SnSi2C3 (P3m1) by PW91 → unit cell volume (6 atoms) 75.55 Å³
LaY2AlN (P4/mmm) by r2SCAN → cell volume V (5 atoms) 117.0 Å³, volume per atom 23.40 Å³
ScZnGaSi (Pmmm) by r2SCAN → unit cell volume 63.96 Å³, number of formula units Z 1
Ba2HgTe2 (P4/nmm) by r2SCAN → unit-cell volume 405.4 Å³, number of formula units Z 2
LiH2OBr (Cmcm) by PBEsol → conventional cell volume 489.1 Å³, number of formula units Z 8
YZrTe (P4/nmm) by r2SCAN → cell volume V (6 atoms) 150.2 Å³
B2 RuAl (Pm-3m) by PBE → cell volume (Z = 1) 27.09 Å³, volume per atom 13.55 Å³
NiPt₂Cu₄ (P1) by r2SCAN → unit-cell volume 176.4 Å³, number of atoms in the cell 14